{"compound": "orthorhombic CaPt3O6", "space_group": "Cmmm, orthorhombic", "system": "for T = 300 K", "method": "r2SCAN meta-GGA", "median free path (heat carriers) [nm]": 170, "median speed (heat carriers) [km/s]": 2.9, "median lifetime (heat carriers) [ps]": 46}
{"compound": "chalcopyrite LiGaTe2", "space_group": "I-42d, tetragonal", "system": "for T = 300 K", "method": "r2SCAN+rVV10", "median free path (heat carriers) [nm]": 110, "median speed (heat carriers) [km/s]": 1.5, "median lifetime (heat carriers) [ps]": 61}
{"compound": "tetragonal Ra2ScO3F", "space_group": "I4mm, tetragonal", "system": "for T = 600 K", "method": "r2SCAN meta-GGA", "median free path (heat carriers) [nm]": 18, "median speed (heat carriers) [km/s]": 2.1, "median lifetime (heat carriers) [ps]": 7.3}
{"compound": "RbNa2Au3As2", "space_group": "R-3m", "system": "at 300 K", "method": "r2SCAN+rVV10", "median free path (heat carriers) [nm]": 7.8, "median speed (heat carriers) [km/s]": 1.3, "median lifetime (heat carriers) [ps]": 6.2}
{"compound": "CsGdHgSe3", "space_group": "Cmcm", "system": "at 300 K", "method": "r2SCAN+rVV10", "median free path (heat carriers) [nm]": 12, "median speed (heat carriers) [km/s]": 1.4, "median lifetime (heat carriers) [ps]": 10}
{"compound": "cubic Ba2ZnMoO6", "space_group": "Fm-3m, cubic", "system": "for T = 600 K", "method": "r2SCAN meta-GGA", "median free path (heat carriers) [nm]": 4.7, "median speed (heat carriers) [km/s]": 2.8, "median lifetime (heat carriers) [ps]": 2.0}
{"compound": "tetragonal AgCu2VSe4", "space_group": "P-42m, tetragonal", "system": "for T = 600 K", "method": "r2SCAN meta-GGA", "median free path (heat carriers) [nm]": 43, "median speed (heat carriers) [km/s]": 1.5, "median lifetime (heat carriers) [ps]": 23}
{"compound": "Mn2VSe4", "space_group": "C2/m", "system": "at 600 K", "method": "r2SCAN meta-GGA", "median free path (heat carriers) [nm]": 6.0, "median speed (heat carriers) [km/s]": 2.1, "median lifetime (heat carriers) [ps]": 2.7}
{"compound": "trigonal Na2BaMg(PO4)2", "space_group": "P-3, trigonal", "system": "for T = 300 K", "method": "r2SCAN meta-GGA", "median free path (heat carriers) [nm]": 4.2, "median speed (heat carriers) [km/s]": 2.6, "median lifetime (heat carriers) [ps]": 1.9}
{"compound": "cubic BeTe", "space_group": "F-43m, cubic", "system": "for T = 300 K", "method": "r2SCAN meta-GGA", "median free path (heat carriers) [nm]": 160, "median speed (heat carriers) [km/s]": 2.4, "median lifetime (heat carriers) [ps]": 64}
{"compound": "monoclinic NiSeO4·H2O", "space_group": "C2/c, monoclinic", "system": "for T = 300 K", "method": "r2SCAN+U", "median free path (heat carriers) [nm]": 24, "median speed (heat carriers) [km/s]": 2.7, "median lifetime (heat carriers) [ps]": 8.4}
{"compound": "orthorhombic PbAl2O4", "space_group": "Ama2, orthorhombic", "system": "for T = 600 K", "method": "r2SCAN meta-GGA", "median free path (heat carriers) [nm]": 0.89, "median speed (heat carriers) [km/s]": 2.1, "median lifetime (heat carriers) [ps]": 0.40}
{"compound": "orthorhombic CuPtO2", "space_group": "Pmna, orthorhombic", "system": "for T = 300 K", "method": "r2SCAN meta-GGA", "median free path (heat carriers) [nm]": 200, "median speed (heat carriers) [km/s]": 2.5, "median lifetime (heat carriers) [ps]": 70}
{"compound": "tetragonal CuPN2", "space_group": "I-42d, tetragonal", "system": "for T = 600 K", "method": "r2SCAN meta-GGA", "median free path (heat carriers) [nm]": 100, "median speed (heat carriers) [km/s]": 4.1, "median lifetime (heat carriers) [ps]": 23}
{"compound": "orthorhombic Y2MoO5", "space_group": "Pnma, orthorhombic", "system": "for T = 300 K", "method": "r2SCAN+U", "median free path (heat carriers) [nm]": 48, "median speed (heat carriers) [km/s]": 3.8, "median lifetime (heat carriers) [ps]": 12}
{"compound": "rhombohedral HfP2S6", "space_group": "R3, rhombohedral", "system": "for T = 600 K", "method": "r2SCAN+rVV10", "median free path (heat carriers) [nm]": 32, "median speed (heat carriers) [km/s]": 2.3, "median lifetime (heat carriers) [ps]": 12}
{"compound": "tetragonal CdSb2", "space_group": "I4_122, tetragonal", "system": "for T = 300 K", "method": "r2SCAN+rVV10", "median free path (heat carriers) [nm]": 44, "median speed (heat carriers) [km/s]": 1.5, "median lifetime (heat carriers) [ps]": 23}
{"compound": "stannite CuZn2InS4", "space_group": "I-42m", "system": "at 600 K", "method": "r2SCAN meta-GGA", "median free path (heat carriers) [nm]": 88, "median speed (heat carriers) [km/s]": 2.6, "median lifetime (heat carriers) [ps]": 34}
{"compound": "rhombohedral La3YO6", "space_group": "R-3, rhombohedral", "system": "for T = 600 K", "method": "r2SCAN meta-GGA", "median free path (heat carriers) [nm]": 41, "median speed (heat carriers) [km/s]": 2.6, "median lifetime (heat carriers) [ps]": 12}
{"compound": "arsenopyrite-type RuSbTe", "space_group": "P21/c", "system": "at 300 K", "method": "r2SCAN meta-GGA", "median free path (heat carriers) [nm]": 87, "median speed (heat carriers) [km/s]": 2.6, "median lifetime (heat carriers) [ps]": 33}
{"compound": "trigonal NiMn2O8", "space_group": "P-3, trigonal", "system": "for T = 300 K", "method": "r2SCAN+U+rVV10", "median free path (heat carriers) [nm]": 19, "median speed (heat carriers) [km/s]": 2.6, "median lifetime (heat carriers) [ps]": 6.4}
{"compound": "SrCaZnAs2", "space_group": "Cmc21", "system": "at 600 K", "method": "r2SCAN+rVV10", "median free path (heat carriers) [nm]": 9.8, "median speed (heat carriers) [km/s]": 2.2, "median lifetime (heat carriers) [ps]": 4.0}
{"compound": "orthorhombic Ta3B4", "space_group": "Immm, orthorhombic", "system": "for T = 300 K", "method": "r2SCAN meta-GGA", "median free path (heat carriers) [nm]": 150, "median speed (heat carriers) [km/s]": 3.0, "median lifetime (heat carriers) [ps]": 51}
{"compound": "monoclinic CuSc2B4O10", "space_group": "P2_1/c, monoclinic", "system": "for T = 600 K", "method": "r2SCAN meta-GGA", "median free path (heat carriers) [nm]": 13, "median speed (heat carriers) [km/s]": 4.3, "median lifetime (heat carriers) [ps]": 3.0}
{"compound": "InGaAs2", "space_group": "I-42d", "system": "at 600 K", "method": "r2SCAN+rVV10", "median free path (heat carriers) [nm]": 120, "median speed (heat carriers) [km/s]": 2.4, "median lifetime (heat carriers) [ps]": 46}
{"compound": "MoO3", "space_group": "P63", "system": "at 300 K", "method": "r2SCAN meta-GGA", "median free path (heat carriers) [nm]": 43, "median speed (heat carriers) [km/s]": 3.2, "median lifetime (heat carriers) [ps]": 10}
{"compound": "Ba2SnS4", "space_group": "P21/c", "system": "at 300 K", "method": "r2SCAN+rVV10", "median free path (heat carriers) [nm]": 9.4, "median speed (heat carriers) [km/s]": 1.7, "median lifetime (heat carriers) [ps]": 4.6}
{"compound": "rhombohedral HgIn4P4S", "space_group": "R3m, rhombohedral", "system": "for T = 600 K", "method": "r2SCAN+rVV10", "median free path (heat carriers) [nm]": 11, "median speed (heat carriers) [km/s]": 1.9, "median lifetime (heat carriers) [ps]": 6.2}
{"compound": "rhombohedral B6C", "space_group": "R-3m, rhombohedral", "system": "for T = 600 K", "method": "r2SCAN meta-GGA", "median free path (heat carriers) [nm]": 67, "median speed (heat carriers) [km/s]": 7.9, "median lifetime (heat carriers) [ps]": 7.9}
{"compound": "rhombohedral Ba2La2NiTe2O12", "space_group": "R-3, rhombohedral", "system": "for T = 300 K", "method": "r2SCAN+U", "median free path (heat carriers) [nm]": 43, "median speed (heat carriers) [km/s]": 2.7, "median lifetime (heat carriers) [ps]": 12}
{"compound": "monoclinic Na5AmO6", "space_group": "C2/m, monoclinic", "system": "for T = 300 K", "method": "r2SCAN meta-GGA", "median free path (heat carriers) [nm]": 10, "median speed (heat carriers) [km/s]": 2.8, "median lifetime (heat carriers) [ps]": 4.4}